| crystal | space group | case | functional | remark | result |
|---|---|---|---|---|---|
| Y2SnF8 | C2/m | holes | r2SCAN+SOC | - | Seebeck coefficient at 900 K (doping 1e+18 per cm³) 753 μV/K; Seebeck coefficient at 900 K (doping 1e+19 per cm³) 554 μV/K; Seebeck coefficient at 900 K (doping 1e+20 per cm³) 356 μV/K; Seebeck coefficient at 900 K (doping 1e+21 per cm³) 159 μV/K |
| β-silylpotassium | - | holes | HSE06+SOC | - | Seebeck coefficient at 900 K (doping 1e+18 per cm³) 746 μV/K; Seebeck coefficient at 900 K (doping 1e+19 per cm³) 547 μV/K; Seebeck coefficient at 900 K (doping 1e+20 per cm³) 349 μV/K; Seebeck coefficient at 900 K (doping 1e+21 per cm³) 149 μV/K |
| Y2MoSiO8 | I-4 | holes | r2SCAN+SOC | The holes are so heavy that they may hop rather than move in bands, which the calculation assumes | Seebeck coefficient at 900 K (doping 1e+18 per cm³) 890 μV/K; Seebeck coefficient at 900 K (doping 1e+19 per cm³) 692 μV/K; Seebeck coefficient at 900 K (doping 1e+20 per cm³) 494 μV/K; Seebeck coefficient at 900 K (doping 1e+21 per cm³) 294 μV/K |
| ordered ZnSn0.5Si0.5N2 | Pmn21 | holes | HSE06+SOC | - | Seebeck coefficient at 900 K (doping 1e+18 per cm³) 749 μV/K; Seebeck coefficient at 900 K (doping 1e+19 per cm³) 551 μV/K; Seebeck coefficient at 900 K (doping 1e+20 per cm³) 354 μV/K; Seebeck coefficient at 900 K (doping 1e+21 per cm³) 165 μV/K |
| ScAlWO6 | P-31c | holes | HSE06+SOC | - | Seebeck coefficient at 900 K (doping 1e+18 per cm³) 849 μV/K; Seebeck coefficient at 900 K (doping 1e+19 per cm³) 650 μV/K; Seebeck coefficient at 900 K (doping 1e+20 per cm³) 452 μV/K; Seebeck coefficient at 900 K (doping 1e+21 per cm³) 256 μV/K |
| Na(H3PO4)(HSO4) | P21 | holes | r2SCAN+SOC | The holes are so heavy that they may hop rather than move in bands, which the calculation assumes | Seebeck coefficient at 900 K (doping 1e+18 per cm³) 861 μV/K; Seebeck coefficient at 900 K (doping 1e+19 per cm³) 663 μV/K; Seebeck coefficient at 900 K (doping 1e+20 per cm³) 465 μV/K; Seebeck coefficient at 900 K (doping 1e+21 per cm³) 265 μV/K |
| CaTiN2 | Pmmn | electrons as charge carriers | r2SCAN+SOC | The undoped crystal's own electrons and holes change the coefficient by 10 μV/K or more up to 10¹⁸ per cm³ at 900 K, and the second set's often at heavier doping and lower temperature too. Those values hang on the gap, and on giving electrons and holes the same relaxation time. r2SCAN usually makes a gap too narrow. HSE06 gives these bands a gap of 1.84 eV | Seebeck coefficient at 900 K (doping 1e+18 per cm³) -559 μV/K; Seebeck coefficient at 900 K (doping 1e+19 per cm³) -371 μV/K; Seebeck coefficient at 900 K (doping 1e+20 per cm³) -175 μV/K |
| pyroxene CaZnGe2O6 | - | electrons as charge carriers | r2SCAN+SOC | - | Seebeck coefficient at 900 K (doping 1e+18 per cm³) -506 μV/K; Seebeck coefficient at 900 K (doping 1e+19 per cm³) -310 μV/K; Seebeck coefficient at 900 K (doping 1e+20 per cm³) -134 μV/K |
| NaBa2ReO6 | Fm-3m | electrons | r2SCAN+SOC | - | Seebeck coefficient at 900 K (doping 1e+18 per cm³) -740 μV/K; Seebeck coefficient at 900 K (doping 1e+19 per cm³) -542 μV/K; Seebeck coefficient at 900 K (doping 1e+20 per cm³) -344 μV/K; Seebeck coefficient at 900 K (doping 1e+21 per cm³) -152 μV/K |
| C6H8Cl2N2O2Zn | Pc | holes | HSE06+SOC | The holes are so heavy that they may hop rather than move in bands, which the calculation assumes | Seebeck coefficient at 900 K (doping 1e+18 per cm³) 776 μV/K; Seebeck coefficient at 900 K (doping 1e+19 per cm³) 578 μV/K; Seebeck coefficient at 900 K (doping 1e+20 per cm³) 379 μV/K; Seebeck coefficient at 900 K (doping 1e+21 per cm³) 172 μV/K |
| Ag2CuAsO4 | P1 | holes | r2SCAN+SOC | The undoped crystal's own electrons and holes change the coefficient by 10 μV/K or more up to 10¹⁸ per cm³ at 300 K, up to 10²⁰ at 600 K and up to 10²¹ at 900 K, and the second set's often at heavier doping and lower temperature too. Those values, of which some even have their sign reversed, hang on the gap, and on giving electrons and holes the same relaxation time. r2SCAN usually makes a gap too narrow. HSE06 gives these bands a gap of 1.07 eV | Seebeck coefficient at 900 K (doping 1e+18 per cm³) -182 μV/K; Seebeck coefficient at 900 K (doping 1e+19 per cm³) -174 μV/K; Seebeck coefficient at 900 K (doping 1e+20 per cm³) -54 μV/K; Seebeck coefficient at 900 K (doping 1e+21 per cm³) 195 μV/K |
| CaSc2S4 | Pnma | holes | HSE06+SOC | - | Seebeck coefficient at 900 K (doping 1e+18 per cm³) 647 μV/K; Seebeck coefficient at 900 K (doping 1e+19 per cm³) 450 μV/K; Seebeck coefficient at 900 K (doping 1e+20 per cm³) 258 μV/K; Seebeck coefficient at 900 K (doping 1e+21 per cm³) 112 μV/K |
| AgAlSiSe4 | I-4 | electrons as charge carriers | HSE06+SOC | - | Seebeck coefficient at 900 K (doping 1e+18 per cm³) -549 μV/K; Seebeck coefficient at 900 K (doping 1e+19 per cm³) -357 μV/K; Seebeck coefficient at 900 K (doping 1e+20 per cm³) -201 μV/K; Seebeck coefficient at 900 K (doping 1e+21 per cm³) -111 μV/K |
| Ba3Sn2O7 | I4/mmm | electrons as charge carriers | r2SCAN+SOC | - | Seebeck coefficient at 900 K (doping 1e+18 per cm³) -524 μV/K; Seebeck coefficient at 900 K (doping 1e+19 per cm³) -328 μV/K; Seebeck coefficient at 900 K (doping 1e+20 per cm³) -150 μV/K |
| SrAlGeF | P4/nmm | holes | r2SCAN+SOC | The undoped crystal's own electrons and holes change the coefficient by 10 μV/K or more up to 10²⁰ per cm³ at 300 K, up to 10²⁰ at 600 K and up to 10²¹ at 900 K, and the second set's often at heavier doping and lower temperature too. Those values hang on the overlap, and on giving electrons and holes the same relaxation time. r2SCAN can close a real gap. HSE06 gives these bands no gap | Seebeck coefficient at 900 K (doping 1e+18 per cm³) 47 μV/K; Seebeck coefficient at 900 K (doping 1e+19 per cm³) 49 μV/K; Seebeck coefficient at 900 K (doping 1e+20 per cm³) 72 μV/K; Seebeck coefficient at 900 K (doping 1e+21 per cm³) 86 μV/K |
| zinc-blende aluminum nitride | - | holes | r2SCAN+SOC | - | Seebeck coefficient at 900 K (doping 1e+18 per cm³) 866 μV/K; Seebeck coefficient at 900 K (doping 1e+19 per cm³) 668 μV/K; Seebeck coefficient at 900 K (doping 1e+20 per cm³) 470 μV/K; Seebeck coefficient at 900 K (doping 1e+21 per cm³) 274 μV/K |